We ran r2SCAN+U on rhombohedral magnesium nickel technetium oxide (MgNiTc2O6) (space group R3) and found that its mass density is 5.91 g/cc and its energy relative to competing phases is 23 meV/atom.